[r2SCAN+rVV10] PdPtBi6 (C2/m): formation energy per atom = -0.14 eV per atom
[r2SCAN meta-GGA] orthorhombic Ir4ZnAl3 (Pmmm, orthorhombic): formation energy per atom = -0.88 eV per atom
[HSE06 hybrid DFT] orthorhombic Sr2SnO4 (Pbam, orthorhombic): formation energy per atom = -2.40 eV per atom
[r2SCAN+rVV10] triclinic C32H30CoN2O10 (P-1, triclinic): formation energy per atom = -0.32 eV per atom
[r2SCAN meta-GGA] cubic RhCu3Be4 (Im-3m, cubic): formation energy per atom = -0.27 eV per atom
[r2SCAN meta-GGA] monoclinic MnP4 (C2/c, monoclinic): formation energy per atom = -0.34 eV per atom
[r2SCAN+rVV10] trigonal SbPoCl (P3m1, trigonal): formation energy per atom = -0.52 eV per atom
[r2SCAN meta-GGA] PdSiSb (P21/c): formation energy per atom = -0.25 eV per atom